Computed values

1. monoclinic LiPa2Pt3 intermetallic [C2/m]: r2SCAN field gradient Vzz (Li) 0.17 ×10²¹ V/m², quadrupole coupling size (Li) 0.163 MHz, highest NQR line (Li) 0.082 MHz
2. La3CuSiSe7 [P63]: r2SCAN+rVV10 (remark: without LO-TO splitting) top optical phonon 444 cm-1
3. orthorhombic CoPdPt intermetallic [Cmcm]: r2SCAN field gradient Vzz (Co) -2.97 ×10²¹ V/m², field gradient's asymmetry (Co) 0.64, quadrupole coupling size (Co) 30.1 MHz, highest NQR line (Co) 6.18 MHz, field gradient Vzz (Pd) 2.39 ×10²¹ V/m², field gradient's asymmetry (Pd) 0.14
4. rhombohedral palladium telluride (Pd3Te8) [R-3]: HSE06 computed band gap 0.00 eV
5. open-framework silicon (Si24), -0.5% biaxial strain in the (010) plane: EDIP (force field) lowest optical phonon at the zone centre (negative if imaginary) 14.99 cm⁻¹
6. Ag3NbSeTe3 [R3m]: PBEsol mean electron mass 1.02 m_e
7. cubic ordered ZnSe0.25S0.75 [P-43m]: r2SCAN bulk over shear modulus 2.19, longitudinal sound speed 5.19 km/s, transverse sound speed 2.77 km/s, mean sound speed 3.09 km/s, Debye temperature 337 K, minimum lattice thermal conductivity 0.80 W/(m K)
8. UO2(SeO3) [P21/m]: r2SCAN+rVV10 energy of formation -2.23 eV/atom; vs measured: formation enthalpy = -1522 kJ/mol (298.15 K)
9. orthorhombic Zr2O(AsO4)2 [Cmce], at 600 K: r2SCAN frequency below which heat is carried (50%) 84 cm-1, frequency below which heat is carried (90%) 394 cm-1
10. rhombohedral nickel zinc germanide (Ni7Zn6Ge2) [R-3m]: r2SCAN volume 12.3 Å³/atom
11. InAs/InAs0.3125P0.4375Sb0.25 interface, strained to InAs (001): HSE06+SOC electron barrier from the first layer into the second 0.239 eV, hole barrier from the first layer into the second -0.121 eV, computed first layer's gap 0.300 eV, computed second layer's gap 0.418 eV
12. monoclinic barium niobium vanadium sulfide (Ba2NbVS6) [C2/m]: HSE06 computed least direct gap 1.11 eV
13. monoclinic CaSiP2O8 [C2/c], -1.2% uniaxial strain along [001]: PBEsol volume 11.0 Å³/atom
14. P42/nmc ZrO2(101) on Pna21 MgGeN2(100), fit 2: r2SCAN+rVV10 with HSE06 band edges valence offset (film less substrate) -2.23 eV, conduction offset (film less substrate) -0.707 eV
15. rhombohedral Ca2MgCu3 intermetallic [R-3m]: r2SCAN elastic constant (C11) 88.8 GPa, elastic constant (C12) 33.4 GPa, elastic constant (C13) 37.2 GPa, elastic constant (C33) 93.8 GPa, elastic constant (C44) 22.0 GPa, elastic constant (C14) 3.8 GPa
16. YAu3Ga2 [C2/m]: r2SCAN unscreened plasma energy of free electrons 4.33 eV, least unscreened plasma energy over polarisations 3.28 eV, lowest plasmon 12.98 eV, plasmonic quality −ε1/ε2 at 633 nm 0.44, sunlight absorbed by an opaque piece 34 %, daylight through a 10 nm film 22 %